DFT results

orthorhombic Pb₂ZrTiO₆ (Imm2), +2.25% shear strain between [001] and [010] by HSE03 -> calculated E_g (direct) 3.977 eV
MoSeTe, two-dimensional crystal by PBEsol -> calculated E_g (direct) 1.248 eV
rhombohedral ordered AlTe₀.₅Se₀.₅ (R3m) by B3LYP -> calculated E_g (direct) 2.588 eV
ScAuC (P63mc) by HSE06 -> calculated E_g (direct) 0.525 eV
orthorhombic ZnMoS (Pnma), on the lattice of ZnBiS by HSEsol -> calculated E_g (direct) 0.563 eV
LiNbO3 (Amm2) by GW (G0W0@PBE) -> calculated E_g (direct) 4.935 eV; vs experiment: LiNbO3 (R3c): smallest direct gap = 3.9 eV (single crystal, 298 K, direct transition)
InP, -1% biaxial strain in the (001) plane by PBE0@PBE -> calculated E_g (direct) 1.997 eV; vs experiment: unstrained InP (zincblende, F-43m): band gap = 1.34 eV (300 K)
orthorhombic InB₅N₃P₃ (Amm2) by HSE06@PBE -> calculated E_g (direct) 0.973 eV
2H delafossite AgAlO₂, at 2 GPa by r2SCAN -> calculated E_g (direct) 3.208 eV
rock-salt CaTe (Fm3̄m), at 2 GPa by PBEsol -> calculated E_g (direct) 2.440 eV
CaAlSiH (P3m1) by HSE06@PBE -> calculated E_g (direct) 1.975 eV
orthorhombic ordered Mg₀.₆Zn₀.₄O (Immm) by HSE06@PBE -> calculated E_g (direct) 4.554 eV
marcasite-type RuAs2 (Pnnm) by PBEsol -> calculated E_g (direct) 0.798 eV
trigonal BaScGeH (P3m1), on the lattice of BaAlGeH by MS2 -> calculated E_g (direct) 1.273 eV
tetragonal In₂AlP₂As (I4̄m2), on the lattice of In2GaP2As by PBE+D3 -> calculated E_g (direct) 0.748 eV
AlSb, at 0.5 GPa by GW (G0W0@PBE) -> calculated E_g (direct) 2.418 eV; vs experiment: AlSb (F-43m) at ambient pressure: smallest direct gap = 2.22 eV (300 K, optical)